Computed values

CaYAgSn (F-43m) by r²SCAN → absorption of a small sphere in water (400 to 700 nm) 16 μm²/μm³, absorption of a small sphere in water (700 to 1350 nm) 6.8 μm²/μm³
TaRh2Pt6 (P4_2/mnm) by r²SCAN → absorption of a small sphere in water (400 to 700 nm) 9.7 μm²/μm³, absorption of a small sphere in water (700 to 1350 nm) 3.2 μm²/μm³
HfNi4Cu (F-43m) by r²SCAN → absorption of a small sphere in water (400 to 700 nm) 17 μm²/μm³, absorption of a small sphere in water (700 to 1350 nm) 3.5 μm²/μm³
LaPt3B (P4mm) by r²SCAN → absorption of a small sphere in water (400 to 700 nm) 12 μm²/μm³, absorption of a small sphere in water (700 to 1350 nm) 2.9 μm²/μm³
Ba2Pt3AuGa4 (P-4m2) by r²SCAN → absorption of a small sphere in water (400 to 700 nm) 26 μm²/μm³, absorption of a small sphere in water (700 to 1350 nm) 4.9 μm²/μm³
SrCuZn2 (R3m) by r²SCAN → absorption of a small sphere in water (400 to 700 nm) 41 μm²/μm³, absorption of a small sphere in water (700 to 1350 nm) 5.1 μm²/μm³
La2Ge2Te (R-3m) by r2SCAN+rVV10 → absorption of a small sphere in water (400 to 700 nm) 20 μm²/μm³, absorption of a small sphere in water (700 to 1350 nm) 5.6 μm²/μm³
CaRh6P4 (P-6m2) by r²SCAN → absorption of a small sphere in water (400 to 700 nm) 12 μm²/μm³, absorption of a small sphere in water (700 to 1350 nm) 5.3 μm²/μm³